We ran GGA-PBEsol on Al4NiPt2Cu in Pmmm, orthorhombic and found that its density of electronic states g(E) within roughly 0.4 eV on either side of the Fermi level is 0.301 states/eV per atom, its largest normal-mode wavenumber at the simulation cell's Brillouin-zone center is 367.0 cm^-1 and its ΔE_mix vs. P4/mmm Pt3NiAl4 and P4/mmm Cu3NiAl4 is -16.75 meV/atom.